MgY2ZrN4 (space group I-42m) by r2SCAN+D3(BJ)-ATM → conventional cell volume 258.9 Å³, number of formula units Z 2, volume per atom 16.18 Å³
InGaSe3 (space group C2/m) by r2SCAN+rVV10 → cell volume 499.6 Å³, number of formula units Z 4
Zr2VSi2 (space group P4/mbm) by DFT-PBEsol → cell volume (Z = 2) 165.7 Å³, volume per atom 16.57 Å³
Re2WMoTe8 (space group Pm) by optB88-vdW → unit cell volume 326.7 Å³, number of formula units Z 1
Al2Ge3N4 (space group Pca21) by DFT (r2SCAN) → unit cell volume (Z = 4) 478.4 Å³
IrIn2 (space group I4/mcm) by vdW-DF3-opt2 → unit-cell volume (12 atoms) 239.9 Å³
PbSnF6 (space group R-3) by hybrid DFT (HSE06) → unit cell volume (hexagonal axes) 337.9 Å³, number of formula units Z 3
ZrCoAl5 (space group P4/mmm) by DFT (r2SCAN) → conventional cell volume (7 atoms) 111.6 Å³, volume per atom 15.94 Å³
Ba24Sn7RuO40 (space group C2) by DFT (r2SCAN) → volume of the unit cell 2750 Å³, number of atoms in the cell 144
Ni7CuP16 (space group P-1) by DFT (r2SCAN) → unit-cell volume (24 atoms) 355.9 Å³
Ce2Mn2SiGe (space group P4mm) by SOGGA11 → unit-cell volume 115.7 Å³, number of formula units Z 1
BaO3 (space group Aea2) by DFT-PBEsol → unit cell volume 261.8 Å³, number of atoms in the cell 16
Pb2SSe (space group Fd-3m) by DFT-PBE → unit cell volume (64 atoms) 1826 Å³
SnBi4Te7 (space group P-3m1) by GFN1-xTB (tight binding) → unit cell volume 353.5 Å³, number of formula units Z 1
CdSi7P2 (space group I-4m2) by r2SCAN+rVV10 → volume of the conventional unit cell (20 atoms) 411.0 Å³, volume per atom 20.55 Å³
NbPt4 (space group I4/m) by DFT-PBEsol → volume of the unit cell (10 atoms) 153.4 Å³
Sr2PtZn3Ga4 (space group P-4m2) by hybrid DFT (HSE06) → volume of the unit cell (10 atoms) 205.8 Å³
NaAlP2Se6 (space group C2) by r2SCAN+rVV10 → unit cell volume (20 atoms) 485.8 Å³, volume per atom 24.29 Å³
Cs2LiAlH6 (space group Fm-3m) by DFT-PBEsol → unit cell volume (Z = 4) 570.4 Å³, volume per atom 14.26 Å³
NbMoCo (space group I4mm) by DFT (r2SCAN) → volume of the unit cell 86.77 Å³, number of formula units Z 2, volume per atom 14.46 Å³
Cs5Ni2Cl9 (space group C2/m) by r2SCAN+U → unit cell volume (32 atoms) 1058 Å³
Sn3Ge (space group Fm-3m) by hybrid DFT (HSE06) → unit cell volume (16 atoms) 395.3 Å³
MgHg2Zn2Te5 (space group Imm2) by PET-OMAD-S (machine-learned potential) → unit cell volume 632.3 Å³, number of formula units Z 2
AgZnF5 (space group C2/c) by DFT (r2SCAN) → cell volume (28 atoms) 382.8 Å³